DFT results

Calculations on the Ca-In-Pd compound CaInPd$_{2}$ [P4/mmm] with hybrid DFT (HSE06) yield a calculated energy gap of 0.00 eV. With DFT (PBEsol), we obtain for the Fe-Pd-Co compound FePd$_{6}$Co [P4/mmm] a V/N of 13.8 Å³ per atom. With PBEsol+DMFT at 600 K with a fixed double counting, we obtain for RbBa$_{5}$Nb$_{2}$Te$_{10}$ (rubidium barium niobium telluride) [I422] (double counting: fixed, bands: pbesol, kelvin: 600) a minimum of the magnetic-ion character at the VBM and at the CBM (DMFT, 0 if gapless or if the gap is set by a wide band) of 0.00 %. Calculations on MnPtCr2O8 [Cmmm] with DFT (r2SCAN) yield a Curie temperature (Tc) of 244 K, a T$_{ord}$ (mean field) of 432 K, a paramagnetic Curie temperature θ$_{p}$ of 37 K and a width of the magnon spectrum of 240 meV.